DFT results

According to r2SCAN, La3NiRh2In2Sn [Amm2] has a Sn 5s partial density of states at the Fermi level per eV per Sn atom of 0.021 and a Sn 5p partial density of states at the Fermi level per eV per Sn atom of 0.51.

According to r2SCAN, Sr5Al2Si7 [C2/m] has a Sr 4d partial density of states at the Fermi level per eV per Sr atom of 0.39, an Al 3p partial density of states at the Fermi level per eV per Al atom of 0.21 and a Si 3p partial density of states at the Fermi level per eV per Si atom of 0.21.

According to r2SCAN, LaRh2Zn2B [P4/mmm] has a La 5d partial density of states at the Fermi level per eV per La atom of 0.50, a La 4f partial density of states at the Fermi level per eV per La atom of 0.053, a Rh 4d partial density of states at the Fermi level per eV per Rh atom of 0.22, a Zn 3d partial density of states at the Fermi level per eV per Zn atom of 0.007 and a B 2p partial density of states at the Fermi level per eV per B atom of 0.090.

According to r2SCAN, Mg8CuAu2 [C2/m] has a Cu 3d partial density of states at the Fermi level per eV per Cu atom of 0.039 and an Au 5d partial density of states at the Fermi level per eV per Au atom of 0.029.